First-principles data

vdW-DF3-opt2 run on rhombohedral MgAl2SbAsSe4 [R-3m] finished: volume of the unit cell (hexagonal axes, Z = 6) = 1360 Å³
MACE-MPA-0 (machine-learned potential) run on tetragonal NbNi4Al5 [P4/mmm] finished: conventional cell volume = 128.9 Å³, number of formula units Z = 1, volume per atom = 12.89 Å³
rigid-ion Morse (force field) run on tetragonal Ca2ZrSnO6 [I4/m] finished: unit cell volume (Z = 2) = 259.0 Å³
r2SCAN run on monoclinic PbLaAgSe3 [P2_1/m] finished: cell volume = 339.4 Å³, number of atoms in the cell = 12, volume per atom = 28.28 Å³
HSE06 run on V2CrMn [Fm-3m] finished: unit cell volume (16 atoms) = 186.5 Å³
r2SCAN run on TlBiHf2(BO3)4 [P-1] finished: volume of the conventional unit cell = 244.0 Å³, number of formula units Z = 1
HISS run on rhombohedral Ca4SeTe3 [R3m] finished: unit-cell volume (hexagonal axes) = 1010 Å³, number of formula units Z = 3, volume per atom = 42.09 Å³
r²SCAN+rVV10 run on triclinic MnGaAlTe4 [P-1] finished: volume of the conventional unit cell (Z = 2) = 447.6 Å³
PBE run on orthorhombic BaAu4 [Cmcm] finished: conventional cell volume = 500.2 Å³, number of formula units Z = 4
r2SCAN run on Ta2TiGe [Cmcm] finished: conventional cell volume (16 atoms) = 265.2 Å³
vdW-DF-cx run on D88 pentatitanium trisilicide finished: cell volume V (Z = 2) = 242.4 Å³
PBE run on hexagonal AgBi2 [P6/mmm] finished: cell volume (Z = 1) = 86.25 Å³
PBE run on monoclinic CsNpO4 [P2_1/c] finished: volume of the conventional unit cell (Z = 2) = 237.7 Å³, volume per atom = 19.81 Å³
EAM (force field) run on cubic Ti4FeCo3 [Im-3m] finished: volume of the unit cell = 226.2 Å³, number of formula units Z = 2, volume per atom = 14.14 Å³
TM run on β-mercury sulfide finished: cell volume (8 atoms) = 207.7 Å³, volume per atom = 25.96 Å³
AM05 run on hexagonal AuB2 [P6/mmm] finished: volume of the conventional unit cell (3 atoms) = 32.03 Å³, volume per atom = 10.68 Å³
MACE-MPA-0 (machine-learned potential) run on hexagonal BaAuBi [P6_3/mmc] finished: cell volume V = 200.2 Å³, number of atoms in the cell = 6, volume per atom = 33.36 Å³
r2SCAN run on tetragonal SrZnSi3 [I4mm] finished: unit cell volume (Z = 2) = 193.1 Å³
r2SCAN run on ZrNbGe [P4/nmm] finished: volume of the unit cell = 112.1 Å³, number of formula units Z = 2, volume per atom = 18.69 Å³
BEEF-vdW run on In2Ga2AlP5 [R3m] finished: volume of the conventional unit cell (hexagonal axes) = 695.8 Å³, number of atoms in the cell = 30
PBEsol run on cubic Zr6CuSn [Pm-3] finished: unit cell volume = 163.7 Å³, number of atoms in the cell = 8, volume per atom = 20.46 Å³
rVV10 run on C10O10Re2 [C2/c] finished: cell volume = 1396 Å³, number of formula units Z = 4
PET-MAD-S 1.6 (machine-learned potential) run on Ba4PoTe3 [Pm-3m] finished: volume of the unit cell (Z = 1) = 353.6 Å³
PBEsol run on monoclinic nickel monosilicide [C2/m] finished: volume of the unit cell = 98.94 Å³, number of atoms in the cell = 8